DFT results

According to r²SCAN, orthorhombic CuKS4Tb2 (space group Cmcm, orthorhombic) (remark: 4f levels left out) has an E above hull of 0.0 meV per atom and a ρ_calc of 4.97 g/cm^3. According to r²SCAN, rhombohedral Al3Mg2MnS8 (space group R-3m, rhombohedral) (calculated at 300 K) has a frequency at 50% cumulative lattice thermal conductivity for 100 nm grains of 81 cm⁻¹ and a frequency at 90% cumulative lattice thermal conductivity for 100 nm grains of 227 cm⁻¹. At the r²SCAN+rVV10 level, trigonal MnSe (space group P-3m1, trigonal) (-1% equibiaxial strain in (0001)) shows a total magnetic moment per atom of 0.00 μ_B/atom. According to HSE06 with spin–orbit coupling, free carriers (electrons) in orthorhombic CuNbS3 (space group Pnma, orthorhombic) has a thermopower S with 1e+18 carriers/cm³ at 300 K of -649 uV/K, a thermopower S with 1e+19 carriers/cm³ at 300 K of -451 uV/K, a thermopower S with 1e+20 carriers/cm³ at 300 K of -256 uV/K and a thermopower S with 1e+21 carriers/cm³ at 300 K of -74 uV/K.